{"formula": "KFePtO4", "sg": "P2/c", "xc": "r2SCAN+U", "total moment μ_tot [μB per formula unit]": 0.00}
{"formula": "monoclinic Pt10CuNi", "sg": "P2/m", "xc": "HSE", "remark": "another spin order may be lower", "total moment μ_tot [μB per formula unit]": 2.50}
{"formula": "LiLuPtSn", "sg": "F-43m", "xc": "r2SCAN+rVV10", "total moment μ_tot [μB per formula unit]": 0.00}
{"formula": "cubic FePdAl2", "sg": "Pm-3m", "xc": "r²SCAN", "remark": "the magnetic order is undecided", "total moment μ_tot [μB per formula unit]": 0.38}
{"formula": "hexagonal Pt3Tl2Sn", "sg": "P63/mmc", "xc": "r2SCAN+rVV10", "total moment μ_tot [μB per formula unit]": 0.00}
{"formula": "monoclinic In8SeS5Cl6", "sg": "Cm", "xc": "r2SCAN+rVV10", "total moment μ_tot [μB per formula unit]": 0.00}
{"formula": "monoclinic Na2PuSnSe4", "sg": "P2/m", "xc": "r2SCAN+rVV10", "total moment μ_tot [μB per formula unit]": 0.00}
{"formula": "NaCu3Mg4O12", "sg": "Im-3", "xc": "r²SCAN", "total moment μ_tot [μB per formula unit]": 6.0}
{"formula": "TaNi2Ru", "sg": "I4/mmm", "xc": "r²SCAN", "total moment μ_tot [μB per formula unit]": 1.15}
{"formula": "monoclinic CaNiF5", "sg": "C2/c", "xc": "r2SCAN+U", "total moment μ_tot [μB per formula unit]": 0.00}
{"formula": "orthorhombic KFeF3 (potassium iron trifluoride)", "sg": "Cmmm", "xc": "r2SCAN+U", "total moment μ_tot [μB per formula unit]": 0.00}
{"formula": "cubic Na4Cu3NiF12", "sg": "Im-3m", "xc": "PBE+U", "remark": "another spin order may be lower", "total moment μ_tot [μB per formula unit]": 0.98}